Simulation summary

| Compound | Symmetry | Method | Conventional cell volume [Å³] | Number of formula units Z | Volume per atom [Å³] |
|---|---|---|---|---|---|
| GaNi$_2$V$_2$ | Cmmm | r2SCAN | 123.0 | 2 | 12.30 |
| In$_2$PtSc$_3$ | P4/mmm | HSE06 | 125.9 | 1 | 20.99 |